First-principles data

Formula; Space group; Functional; Lowest optical-branch frequency at the BZ center (negative for an imaginary mode) [cm-1]
Sr2Cd3O5; Cmmm; DFT-PBEsol; -182.5